Compound; Space group; Case; Method; Remark; Result
MoSi2-type PdZr2; -; +1.5% shear deformation between [110] and [001]; DFT-PBEsol; -; lowest zone-center optical phonon frequency (negative if imaginary) 118.1 cm^-1
AlInSc2N4; P4mm; -; BEEF-vdW; -; E_f -1.03 eV/atom
BaPdPtAl2; P4/nmm; -; DFT-r2SCAN; -; "spectral extent of optical hyperbolicity 0.00 eV; average interband ε₂ between 800 and 2500 nm 36"
Ga2CuPtLa; P4/nmm; -; DFT-r2SCAN; -; "plasma energy ħω_p 4.67 eV; root mean square (RMS) electron velocity on the Fermi surface 5.00 ×10⁵ m/s; λ × ρ_0 12.1 ×10⁻¹⁶ Ω m²; min. plasma freq. 3.29 eV; maximum Drude plasma frequency 5.23 eV; resistivity × MFP along the best axis 9.55 ×10⁻¹⁶ Ω m²"
ilmenite-type TlSbO3; R-3; hole-type charge carriers; r2SCAN + SOC; -; "(PF/τ)_max (300 K) 6.3 ×10¹⁰ W/(m K² s); (PF/τ)_max (600 K) 21 ×10¹⁰ W/(m K² s); (PF/τ)_max (900 K) 37 ×10¹⁰ W/(m K² s)"
InPS4; I-4; electron transport; r2SCAN + SOC; -; "S at carrier concentration 1e+18 cm⁻³ and T = 600 K -663 μV/K; S at carrier concentration 1e+19 cm⁻³ and T = 600 K -466 μV/K; S at carrier concentration 1e+20 cm⁻³ and T = 600 K -280 μV/K; S at carrier concentration 1e+21 cm⁻³ and T = 600 K -125 μV/K"
C8H12N2O4; P-1; -; r2SCAN+rVV10; -; electron effective mass m* 7.40 m_0
ZnS2O6F2; P-3; at 300 kelvin; r2SCAN+rVV10; -; "median v_g (heat carriers) 2.3 km s⁻¹; median heat-carrier lifetime 3.7 ps"
Zn6RuCa2; P-3m1; -; DFT-r2SCAN; -; "mean atoms-in-molecules (AIM) charge on Ca 1.36 e; mean atoms-in-molecules (AIM) charge on Ru -1.03 e; mean atoms-in-molecules (AIM) charge on Zn -0.28 e"
GaZnAg2Mg; P3m1; -; DFT-r2SCAN; -; "Ag 4d PDOS at E_F (states/eV/Ag atom) 0.037; Zn 3d PDOS at E_F (states/eV/Zn atom) 0.006; Ga 4s PDOS at E_F (states/eV/Ga atom) 0.046; Ga 4p PDOS at E_F (states/eV/Ga atom) 0.55"
RhSr4O6(11-20); R-3c; terminated by 2 Sr over 2 O; DFT-r2SCAN; -; change in distance of the outermost Sr atoms from the slab midplane on relaxation -0.26 Å
δ-yttrium sesquisulfide; P2_1/m; -; DFT-r2SCAN; -; "elastic tensor component C11 133 GPa; elastic tensor component C12 41.9 GPa; elastic tensor component C13 55.8 GPa; elastic tensor component C22 120 GPa; elastic tensor component C23 43.9 GPa; elastic tensor component C33 105 GPa"
Rh5FrS8; C2/m; -; DFT-r2SCAN; -; "shortest Rh–S bond length 2.31 Å; shortest Fr–S bond length 3.46 Å"
PbZr3Ba4O12; Im-3m; under uniaxial strain of -0.8% in the [111] direction; r2SCAN+rVV10; -; atomic volume 14.9 Å³ per atom
disodium pentasulfide; Pnma; -; DFT-r2SCAN; -; "elastic tensor component C44 14.1 GPa; elastic tensor component C55 9.9 GPa; elastic tensor component C66 10.6 GPa"
HfCu2Ba2Se5; C2/m; -; r2SCAN + SOC; The undoped crystal's own electrons and holes change the coefficient by 10 μV/K or more up to 10¹⁸ per cm³ at 300 K, up to 10¹⁹ at 600 K and up to 10²⁰ at 900 K, and the second set's often at heavier doping and lower temperature too. Those values, of which some even have their sign reversed, hang on the gap, and on giving electrons and holes the same relaxation time. r2SCAN usually makes a gap too narrow. HSE06 gives these bands a gap of 0.67 eV; "undoped Seebeck coefficient at 300 K -92 μV/K; undoped Seebeck coefficient at 600 K -82 μV/K; undoped Seebeck coefficient at 900 K -70 μV/K"